crystal; space group; functional; calculated smallest direct band-gap energy E_g,dir [eV]; calculated electronic band gap E_g with SOC included [eV]; calculated lowest direct energy gap with spin–orbit effects [eV]
PbB12H12; P31c, trigonal; HSE06; 5.13; 4.04; 4.19